Computed values

1. cubic SiAs4Se8 in No. 216, substitutional P on the Si site (PSi): r²SCAN+rVV10 with HSE06 band edges charge-state transition level (+/−) referenced to the VBM 0.54 eV, charge-state transition level (+/−) under the CBM 0.49 eV
2. monoclinic ZrO2 in P21/c, Sr on Zr's site next to Ti on Zr's site: DFT-HSE06 (remark: the host may rearrange around Sr_Zr–Ti_Zr(0)) charge-state transition level (0/2−) referenced to the VBM 1.45 eV, charge-state transition level (0/2−) under the CBM 3.76 eV
3. hexagonal lanthanum oxide, vacancy–H defect pair (Vac_O–H_i): PBE0 charge-state transition level (2−/3−) referenced to the VBM 5.35 eV
4. hexagonal gallium nitride, Sc–Ga defect pair (Sc_Ga–Ga_i): DFT-r2SCAN (remark: Sc_Ga–Ga_i(+3) has rearranged away from the named sites; Sc_Ga–Ga_i(+1) has rearranged away from the named sites) charge-state transition level (3+/+) referenced to the VBM 1.89 eV
5. 2H-MoS2 in P63/mmc, interstitial Li: r²SCAN+rVV10 with HSE06 band edges charge-state transition level (+/0) referenced to the VBM 1.38 eV, charge-state transition level (+/0) under the CBM 0.09 eV
6. MgB12C2 in Imma, C vacancy: r²SCAN with HSE06 band edges (remark: further charges may be stable) charge-state transition level (+/0) referenced to the VBM 0.89 eV, charge-state transition level (+/0) under the CBM 2.05 eV, charge-state transition level (0/−) referenced to the VBM 1.65 eV, charge-state transition level (0/−) under the CBM 1.29 eV, charge-state transition level (−/2−) referenced to the VBM 2.35 eV, charge-state transition level (−/2−) under the CBM 0.59 eV
7. SrMgSbF in P4/nmm, Co on Mg's site: r²SCAN with HSE06 band edges (remark: further charges may be stable) charge-state transition level (0/−) referenced to the VBM 0.94 eV, charge-state transition level (0/−) under the CBM 0.74 eV
8. tetragonal Ba3Hf2O7 in No. 139, substitutional Nb on the Hf site (NbHf): r²SCAN with HSE06 band edges (remark: further charges may be stable) charge-state transition level (0/−) referenced to the VBM 4.49 eV, charge-state transition level (−/2−) referenced to the VBM 4.83 eV
9. 4H-silicon carbide, substitutional K on the C site (KC), Wyckoff site 2b, x = 1/3, y = 2/3, z = 0.44: r²SCAN with HSE06 band edges (remark: further charges may be stable) charge-state transition level (3+/2+) referenced to the VBM 1.03 eV, charge-state transition level (3+/2+) under the CBM 2.12 eV, charge-state transition level (2+/+) referenced to the VBM 1.57 eV, charge-state transition level (2+/+) under the CBM 1.57 eV, charge-state transition level (+/0) referenced to the VBM 2.29 eV, charge-state transition level (+/0) under the CBM 0.85 eV
10. hexagonal germanium dioxide, Hf–N defect pair (HfGe–NO): DFT-r2SCAN charge-state transition level (+/0) referenced to the VBM 1.29 eV, charge-state transition level (0/−) referenced to the VBM 2.72 eV
11. alpha-Al2O3 in R-3c, La on Al's site next to Zn on Al's site: DFT-r2SCAN (remark: the host may rearrange around La_Al–Zn_Al(+2)) charge-state transition level (2+/+) referenced to the VBM -0.14 eV
12. Ca3In2As4 in Pnnm, C on As's site, site 4g at 0.26 0.57 0: DFT-HSE06 charge-state transition level (0/−) referenced to the VBM 0.01 eV, charge-state transition level (0/−) under the CBM 0.86 eV
13. ordered Hf0.5Zr0.5O2 in No. 4, substitutional Y on the Hf site (YHf): r²SCAN with HSE06 band edges charge-state transition level (0/−) referenced to the VBM 0.82 eV, charge-state transition level (0/−) under the CBM 4.88 eV
14. anatase titanium dioxide in No. 141, interstitial Ag (Ag_i): DFT-HSE06 (remark: further charges may be stable) charge-state transition level (3+/2+) referenced to the VBM 1.69 eV, charge-state transition level (3+/2+) under the CBM 1.98 eV, charge-state transition level (2+/+) referenced to the VBM 1.96 eV, charge-state transition level (2+/+) under the CBM 1.71 eV
15. monoclinic Pb3GeO5 in No. 4, substitutional Tl on the Pb site (TlPb), on the 2a site, fractional coordinates 0.01, 0, 0.02: r²SCAN with HSE06 band edges charge-state transition level (0/−) referenced to the VBM 0.96 eV, charge-state transition level (0/−) under the CBM 2.34 eV
16. orthorhombic SrCaSi in No. 62, substitutional La on the Sr site (LaSr): DFT-HSE06 charge-state transition level (+/0) referenced to the VBM 0.86 eV, charge-state transition level (+/0) under the CBM 0.00 eV
17. β-gallium oxide in No. 12, interstitial Mo (Mo_i): r²SCAN with HSE06 band edges (remark: further charges may be stable) charge-state transition level (4+/3+) referenced to the VBM 2.71 eV, charge-state transition level (4+/3+) under the CBM 1.46 eV, charge-state transition level (3+/2+) referenced to the VBM 2.77 eV, charge-state transition level (3+/2+) under the CBM 1.41 eV
18. Ba2LaAg5S6 in C2/m, Ba on La's site: r²SCAN with HSE06 band edges charge-state transition level (0/−) referenced to the VBM 0.06 eV, charge-state transition level (0/−) under the CBM 2.19 eV
19. orthorhombic BeSeO3·H2O in No. 19, substitutional C on the O site (CO), on the 4a site, fractional coordinates 0.21, 0.83, 0.88: DFT-HSE06 charge-state transition level (−/2−) referenced to the VBM 3.59 eV, charge-state transition level (−/2−) under the CBM 2.98 eV
20. monoclinic indium tantalate, substitutional Mg on the In site (MgIn): r²SCAN with HSE06 band edges charge-state transition level (0/−) referenced to the VBM 1.04 eV, charge-state transition level (0/−) under the CBM 4.26 eV
21. zinc silicate-II, interstitial H (H_i): DD-RSH-CAM charge-state transition level (+/−) referenced to the VBM 5.62 eV, charge-state transition level (+/−) under the CBM 1.20 eV